Calculated properties

According to r2SCAN, LiCu3TiS4 (P-43m) has an effective mass of electrons of 1.70 mₑ.